DFT results

Q: What does LAK give for F6 Hf1 V1 (Fm-3m) (remark: other calculations of this phase find no net moment)?
A: The magnetic moment per formula unit is 3.00 μB.

Task: estimate the DFT-LDA result for Fe2OSe (R-3m) (remark: not the ground state).
Answer: total magnetic moment 6.00 μB per formula unit

Q: What does r²SCAN give for BaSO4 (I41/amd)?
A: The total spin moment per formula unit is 0.00 μB.

Q: What does GGA-PBEsol give for Ni2 Pt1 Rh1 (P4mm) (remark: doubtful; another spin order may be lower)?
A: The total magnetic moment is 1.40 μB/formula unit.

Q: What does r²SCAN give for Ba6 Mn3 O14 V1 (Amm2) (remark: another spin order may be lower)?
A: The magnetic moment per formula unit is 9.98 μB.

Q: What does PBEsol+SOC give for Ba1 O6 Os1 Ru1 (P312)?
A: The magnetic moment is 0.00 μB per formula unit.

Q: What does r²SCAN give for RaPd2P4 (I4/mmm)?
A: The total magnetic moment is 0.00 μB/formula unit.

Task: estimate the vdW-DF3-opt2 result for Li2(NH3)2AsH (C2).
Answer: net magnetic moment per formula unit 0.00 μB